Simulation summary

compound  symmetry  system  functional  remark  result
chlorine in an interstitial site at the 4H-SiC(0001)/Ti₃SiC₂(0001) interface  -  sheet concentration of 3.05×10¹⁴ atoms/cm²  HSE  the cell has a built-in field; a lone dopant may differ; an idealized interface; the same calculation in r2SCAN failed its lab check on Si and Ge  n-type SBH 0.76 eV; φB,p 2.37 eV
Hf₂Ni₂Cu  #127  -  r²SCAN  -  Hf 5d PDOS per atom integrated over occupied states 3.2; centroid of the occupied Hf 5d PDOS (EF = 0) -2.62 eV; Ni 3d PDOS per atom integrated over occupied states 8.8; centroid of the occupied Ni 3d PDOS (EF = 0) -2.46 eV; Cu 3d PDOS per atom integrated over occupied states 9.7; centroid of the occupied Cu 3d PDOS (EF = 0) -3.03 eV
TiSnSb  #70  -  r²SCAN  metallic, and in good metals electrons carry most of the heat  Pugh's ductility index (B/G) 1.70; longitudinal wave speed cL 4.70 km s⁻¹; shear-wave speed cs 2.70 km s⁻¹; average elastic wave velocity vm 3.00 km s⁻¹; θ_Debye 320 K; minimum lattice thermal conductivity 0.72 W/(m·K)
alpha-Al₂O₃  -  -  r²SCAN  -  position of the strongest infrared absorption band 570 cm⁻¹; intensity of the strongest IR band 1673 km/mol; IR intensity summed over all modes 4098 km/mol; max. polar LO freq. 906 cm⁻¹